Simulation summary

tetragonal strontium calcium platinum antimonide (Sr2CaPt4Sb3) in #115 / r2SCAN meta-GGA / reflectance at 450 nm: 38 % / reflectance at 550 nm: 46 % / reflectance at 633 nm: 50 % / reflectance at 650 nm: 50 %